[PET-OMAD-S (machine-learned potential)] PdK2Cl4 (P4/mmm): conventional cell volume = 199.8 Å³, number of formula units Z = 1, volume per atom = 28.54 Å³
[PET-OMat-S (machine-learned potential)] simple cubic Sn: conventional cell volume = 29.43 Å³, number of atoms in the cell = 1
[DFT (LDA)] CrAgSe2 (R3m): cell volume (hexagonal axes) = 236.8 Å³, number of atoms in the cell = 12
[DFT-r2SCAN] In2NbTa2Se6 (R32): conventional cell volume (hexagonal axes, 33 atoms) = 789.6 Å³
[DFT-PBEsol] PtIr3Rh4Mn4Si4 (P-43m): volume of the unit cell (16 atoms) = 210.6 Å³, volume per atom = 13.17 Å³
[vdW-DF2] ordered Mg0.5Zn0.5Hf2 (P4/mmm): unit cell volume = 132.6 Å³, number of atoms in the cell = 6
[DFT (LDA)] B1 VC: cell volume (Z = 4) = 69.03 Å³
[SevenNet-0 (machine-learned potential)] SnCoF6 (R-3): unit-cell volume (hexagonal axes, 24 atoms) = 350.5 Å³
[DFT-r2SCAN] Ir5Ru4 (R-3m): conventional cell volume (hexagonal axes) = 375.3 Å³, number of formula units Z = 3
[DFT-PBEsol] ZrGeSi2Se8 (I-4): conventional cell volume = 524.8 Å³, number of formula units Z = 2
[DFT-r2SCAN] WMnAcKO6 (R3): cell volume V (hexagonal axes) = 395.7 Å³, number of atoms in the cell = 30
[PBE+D3] Pb2Cs2ICl3Br2 (Fmmm): unit cell volume = 1643 Å³, number of atoms in the cell = 40
[PET-OMAD-S (machine-learned potential)] InAsO4 (I41/a): unit cell volume = 265.1 Å³, number of atoms in the cell = 24, volume per atom = 11.04 Å³
[PET-OMat-S+D3(BJ) (machine-learned potential)] ZrBrCl (P21/m): unit cell volume (Z = 2) = 138.5 Å³
[DFT-r2SCAN] NiZr2Ge2 (C2/m): unit cell volume = 337.0 Å³, number of atoms in the cell = 20, volume per atom = 16.85 Å³
[PET-OMAD-S (machine-learned potential)] MoZr4N5 (R-3m): volume of the unit cell (hexagonal axes, Z = 3) = 340.9 Å³
[DFT-r2SCAN] ordered Ga0.75Al0.25P (P-4m2): unit-cell volume (8 atoms) = 162.4 Å³
[DFT-PBEsol] Al4Ni2NbTa (Cm): cell volume V = 230.6 Å³, number of formula units Z = 2
[DFT (LDA)] TiBr2I (Ama2): volume of the unit cell (16 atoms) = 443.3 Å³, volume per atom = 27.70 Å³
[DFT-HSE06] tetragonal CdCu2GeSe4: unit cell volume = 374.1 Å³, number of formula units Z = 2
[DFT-PBEsol] Ga3Al3P4N2 (P3m1): volume of the conventional unit cell = 201.8 Å³, number of atoms in the cell = 12
[r2SCAN+rVV10] Si5B11C5P11 (Pmm2): unit cell volume = 358.4 Å³, number of atoms in the cell = 32
[PET-OMat-S (machine-learned potential)] InPt5 (P2/m): conventional cell volume (Z = 1) = 97.51 Å³
[DFT-r2SCAN] Pd2Sc5 (C2/c): cell volume V = 610.4 Å³, number of atoms in the cell = 28, volume per atom = 21.80 Å³
[DFT-PBEsol] CrTiCN (P4/mmm) (remark: not the ground state): unit cell volume (Z = 1) = 36.38 Å³, volume per atom = 9.095 Å³
[r2SCAN+U+rVV10] CrScF5 (P-1): unit cell volume = 98.56 Å³, number of formula units Z = 1, volume per atom = 14.08 Å³
[DFT-PBE] PbF2 (Cmcm): cell volume = 211.1 Å³, number of formula units Z = 4
[DFT-PBEsol] TaNbAl6 (Cmmm): unit cell volume = 249.9 Å³, number of atoms in the cell = 16
[PBEsol+D3] LiCuS (P42/mmc): volume of the unit cell (Z = 2) = 81.16 Å³
[PET-OMat-S (machine-learned potential)] SnNiPd6 (P4/mmm): unit-cell volume = 123.0 Å³, number of formula units Z = 1
[r2SCAN+rVV10] Hg2AcCa (Fm-3m): unit cell volume (16 atoms) = 470.2 Å³
[DFT-PBEsol] beta-ZrBaP2O8: unit-cell volume = 179.4 Å³, number of atoms in the cell = 12